compound & space group & functional & volume [Å³ per atom] \\
\hline
monoclinic strontium cadmium tin oxide SrCdSnO4 & No. 10 & hybrid DFT (HSE06) & 13.7 \\